Computed values

Y2ZrSnO6 (C2) by r2SCAN -> mass density 5.75 g/cm^3, decomposition energy (negative if stable) 128 meV per atom, crystal binding energy relative to isolated atoms 6.68 eV atom⁻¹